Calculated properties

SrAu5Zn (No. 119) was studied in PET-MAD-S 1.6 (machine-learned potential), where its unit cell volume equals 276.6 Å³ and its number of atoms in the cell equals 14.
MgZnTe2 (I-42d) was studied in r2SCAN meta-GGA, where its unit cell volume equals 498.2 Å³ and its number of formula units Z equals 4.
Zr7O9F10 (No. 55) was studied in r²SCAN+rVV10, where its unit cell volume equals 716.6 Å³ and its number of atoms in the cell equals 52.
bcc Au was studied in EAM (force field), where its conventional cell volume equals 34.51 Å³ and its number of atoms in the cell equals 2.
ZnSnP14 (No. 62) was studied in r2SCAN meta-GGA, where its cell volume (64 atoms) equals 1357 Å³.
Within r2SCAN meta-GGA, Mg5Ga4Ge (No. 123) is found to have a volume of the conventional unit cell of 185.2 Å³ and a number of formula units Z of 1.
Within optB88-vdW, AgCuCoSn (Pmmm) is found to have a unit cell volume of 61.92 Å³ and a number of formula units Z of 1.
Within DFT-LDA, Cs3CoBr5 (No. 140) is found to have a unit cell volume (36 atoms) of 1258 Å³.